Computed values

formula; space group; observed; theory; remark; result
monoclinic Ag₂CuF₄; C2/m; -; r2SCAN; -; "energy above hull 35 meV/atom; cohesive energy 3.31 eV/atom; density 6.55 g/cm³"
trigonal Cl₆CsLiSe; P312; -; r2SCAN+rVV10; -; "energy above hull 76 meV/atom; cohesive energy 2.71 eV/atom; density 2.60 g/cm³"
monoclinic O₁₄P₄PbPdSi; P2₁/m; -; r2SCAN; -; "energy above hull 0.0 meV/atom; cohesive energy 5.29 eV/atom; density 4.56 g/cm³; formation energy with spin-orbit coupling -2.183 eV/atom"
monoclinic Ag₂CuF₆Zn; P2₁/c; -; r2SCAN+U; -; "energy above hull 5 meV/atom; density 6.14 g/cm³"
rhombohedral CeLi₄Np₃S₈; R3̄m; -; r2SCAN; -; "energy above hull 32 meV/atom; cohesive energy 4.88 eV/atom; density 5.37 g/cm³"
triclinic C₄H₅N₃BrCl; P1̄; -; r2SCAN+rVV10; -; "energy above hull 197 meV/atom; cohesive energy 4.44 eV/atom; density 2.15 g/cm³"
triclinic C₄H₈N₁₆O₂; P1̄; -; r2SCAN+rVV10; -; "energy above hull 469 meV/atom; cohesive energy 4.25 eV/atom; density 1.84 g/cm³"
orthorhombic CoFrO₄P; Pna2₁; -; r2SCAN+U; -; "energy above hull 0.0 meV/atom; density 5.10 g/cm³; formation energy with spin-orbit coupling -2.237 eV/atom"
C2H8N4O6Zn; P-1; -; r2SCAN+rVV10; -; "energy above hull 139 meV/atom; cohesive energy 4.22 eV/atom; density 2.16 g/cm³"
monoclinic F₈HgNa₂Pb; P2/m; -; r2SCAN; -; "energy above hull 20 meV/atom; cohesive energy 3.36 eV/atom; density 5.41 g/cm³; formation energy with spin-orbit coupling -2.289 eV/atom"
monoclinic C₁₄H₁₄BrNO₄; P2₁; -; r2SCAN+rVV10; -; "energy above hull 328 meV/atom; cohesive energy 4.83 eV/atom; density 1.68 g/cm³"
Ba(N3)2; P21/m; density = 3.22 g/cm³; r2SCAN; -; "energy above hull 65 meV/atom; cohesive energy 4.63 eV/atom; density 3.23 g/cm³"
triclinic As₂Cs₂MoO₉; P1̄; -; r2SCAN; -; "energy above hull 0.0 meV/atom; cohesive energy 4.56 eV/atom; density 4.27 g/cm³"
tetragonal Ag₃O₄Sb; P4₁22; -; r2SCAN; -; "energy above hull 6 meV/atom; cohesive energy 3.59 eV/atom; density 7.58 g/cm³; formation energy with spin-orbit coupling -0.763 eV/atom"
CsBiSnCl6; P312; -; r2SCAN+rVV10; -; "energy above hull 68 meV/atom; cohesive energy 3.09 eV/atom; density 3.36 g/cm³; formation energy with spin-orbit coupling -1.403 eV/atom"
CaCu3Fe2Sb2O12; Pn-3; -; r2SCAN+U; -; "energy above hull 21 meV/atom; density 6.11 g/cm³; formation energy with spin-orbit coupling -1.630 eV/atom"
monoclinic Na₃PmSe₆Tb₂; C2/m; -; r2SCAN+rVV10; 4f levels left out; "energy above hull 1 meV/atom; density 5.42 g/cm³"
trigonal Br₆KPaTl; P3̄1c; -; r2SCAN+rVV10; -; "energy above hull 45 meV/atom; cohesive energy 3.71 eV/atom; density 4.53 g/cm³; formation energy with spin-orbit coupling -1.570 eV/atom"
monoclinic Cl₄Cs₂InTl; P2/m; -; r2SCAN+rVV10; -; "energy above hull 91 meV/atom; cohesive energy 3.14 eV/atom; density 4.15 g/cm³; formation energy with spin-orbit coupling -1.638 eV/atom"
monoclinic CsF₃NaRb; P2₁/m; -; r2SCAN; -; "energy above hull 32 meV/atom; cohesive energy 3.72 eV/atom; density 4.08 g/cm³"
monoclinic Li₃MnO₆Ta; C2; -; r2SCAN+U; -; "energy above hull 54 meV/atom; density 5.43 g/cm³; formation energy with spin-orbit coupling -2.524 eV/atom"
monoclinic CaZrSi₆O₁₅·2H₂O; C2/m; -; r2SCAN; -; "energy above hull 8 meV/atom; cohesive energy 5.95 eV/atom; density 2.56 g/cm³"
Cs4(HSeO4)(HSO4)3; P1; -; r2SCAN; -; "energy above hull 1 meV/atom; cohesive energy 4.02 eV/atom; density 3.41 g/cm³"
monoclinic Br₆IPa; C2/m; -; r2SCAN+rVV10; -; "energy above hull 38 meV/atom; cohesive energy 3.30 eV/atom; density 4.39 g/cm³; formation energy with spin-orbit coupling -1.164 eV/atom"